Calculated properties

PBEsol, with the gap widened to HSE06's gives Na3SbO4 [P2/c] an electronic permittivity with the gap widened to HSE06's of 2.9 and a static permittivity with the gap widened to HSE06's of 9.7.